DFT results

MgScY [I4mm]
functional: r2SCAN
unit cell volume: 161.6 Å³
number of formula units Z: 2

TiSiC2 [Pmm2]
functional: PBEsol
unit cell volume (Z = 1): 44.29 Å³
volume per atom: 11.07 Å³